r2SCAN meta-GGA run on tetragonal TbIr4B4 (space group P42/n, No. 86), (1 1 0) face, top layer a half layer of Tb, then B finished: workfunction = 3.36 eV
HSE12s run on monoclinic Nb4AsP3 (space group C2, No. 5) finished: calculated band-gap energy = 0.00 eV
r²SCAN+rVV10 run on BaBeCl4 (space group P21/m) finished: magnitude of C_Q(Be) = 0.062 MHz, highest ν_NQR(Be) = 0.033 MHz
r²SCAN+rVV10 with HSE06 band edges run on SnSe2/MoS2 vdW heterojunction finished: conduction band offset of the top layer with respect to the bottom layer = -0.893 eV
r2SCAN meta-GGA run on cubic MoZn6 (space group Fm-3m, No. 225) finished: dω_max/dP = 5.1 cm-1/GPa, Grüneisen parameter γ_i of the highest-wavenumber mode = 2.20, γ_min for phonon modes with ω ≥ 50 cm-1 = -0.2, bulk modulus = 109 GPa
HSE06 hybrid DFT run on rhombohedral CoZrF6 (space group R-3, No. 148) finished: calculated band-gap energy = 5.11 eV
r2SCAN meta-GGA run on hexagonal Re2FeB (space group P63/mmc, No. 194), (11-20) face finished: surface energy σ = 3.34 J/m²
HSE06 hybrid DFT run on GaN, complex formed by a substitutional B impurity at the Ga site and a N-site vacancy finished: binding energy (isolated defects minus complex) for B(Ga)^{0} + V(N)^{3+} ⇌ (B(Ga)-V(N))^{3+} = 1.58 eV, binding energy (isolated defects minus complex) for B(Ga)^{0} + V(N)^{+} ⇌ (B(Ga)-V(N))^{+} = 0.95 eV